Computed values

YAB (yttrium aluminium borate), element: O, hole: whole | r²SCAN, with a whole hole | position of the first maximum in the first derivative of the full-core-hole O K-edge XAS spectrum 534.5 eV | position of the first O K-edge XANES peak (full core hole) 535.0 eV | X-ray absorption cross section at the first maximum of the oxygen K edge in the full-core-hole approximation 0.735 Mb | O K-edge XAS energy at maximum intensity, E_max (FCH) 539.7 eV
CaY3Mg4 (P4/mmm, tetragonal) | DFT-r2SCAN | average QTAIM charge of Ca 1.22 e | average QTAIM charge of Y 0.94 e | average QTAIM charge of Mg -1.01 e
MgCdZnAs2 (P3m1, trigonal) | r²SCAN+rVV10 | net spin moment 0.0 μB/atom
LaAg3Al2 (Cmcm) | DFT-r2SCAN | number of 3p electrons per aluminum atom in filled states 2.6 | occupied Al 3p band center relative to the Fermi level -3.05 eV
AuAlTe2 (Ibam, orthorhombic) | HSE06+SOC | σ/τ (undoped, 900 K) 0.00075 ×10¹⁸ per Ω m s
ordered Cs0.5Rb0.5BeBr3 (C2/c, monoclinic) | r²SCAN+rVV10 | energy offset between the first and second valence bands 0.01 eV
Sr3Pd4Al4 (Immm, orthorhombic) | DFT-r2SCAN | V/N 21 Å³/atom
Li3DyHo2Te6 (C2/m, monoclinic) | DFT-HSE06 (remark: 4f levels left out) | calculated Eg (direct) 2.23 eV | calculated band gap with SOC 1.25 eV | calculated direct gap Eg,dir with spin-orbit coupling included 2.11 eV
LiBa2OsO6 (Fm-3m, cubic) | DFT-r2SCAN | net spin moment 0.1 μB/atom
ZnSnP2 (P-4m2), at 600 K | DFT-r2SCAN | third-order anharmonic force in classically sampled thermal configurations as a percent of the harmonic force 23 | percentage contribution of four-phonon processes to the scattering of heat-carrying phonons 30 | tunnelling contribution as a percentage of thermal conductivity 0.00
Sr2CdP2 (Cmc21) | r²SCAN+rVV10 | net spin moment 0.0 μB/atom
ordered Sr2AsCl0.5Br0.5 (P2/m, monoclinic) | DFT-HSE06 | E_form -1.8 eV atom⁻¹